Calculations on hcp aluminum (uniaxial [0001] strain of -0.8%) with SevenNet-0 (machine-learned potential) yield a lowest optical phonon at the zone centre (negative if imaginary) of 124.7 cm⁻¹.
Calculations on hole carriers in Mg2HfTiN4 (space group P2/m, No. 10) with r2SCAN + SOC (remark: The undoped crystal's own electrons and holes change the coefficient by 10 μV/K or more up to 10¹⁸ per cm³ at 900 K, and the second set's often at heavier doping and lower temperature too. Those values hang on the gap, and on giving electrons and holes the same relaxation time. r2SCAN usually makes a gap too narrow. HSE06 gives these bands a gap of 1.54 eV) yield a highest power factor over relaxation time (with a coefficient of at least 100 microvolt per K, 300 K) of 9.4 ×10¹⁰ W/(m K² s).
Calculations on Tl3CrNp2S6 (space group C2/m) with DFT (r2SCAN) yield a mean electron mass of 2.70 m_e.
Calculations on MgZrZn3 (space group Cmcm, No. 63) with DFT (r2SCAN) yield a bulk modulus of 86 GPa.